- rhombohedral KSbSeTe [R3m]: r²SCAN volume of the conventional unit cell (hexagonal axes) 389.8 Å³, number of atoms in the cell 12